Computed values

| Compound | Symmetry | Theory | Result |
|---|---|---|---|
| Cs2RbAuF6 | Fm-3m | r2SCAN meta-GGA | Au spin moment magnitude (with SOC) 1.00 Bohr magnetons |
| Ba3Th2PuN6 | C2/m | r2SCAN meta-GGA | Pu spin moment magnitude (with SOC) 3.50 Bohr magnetons; total spin magnetic moment with spin-orbit coupling 3.83 μB per formula unit |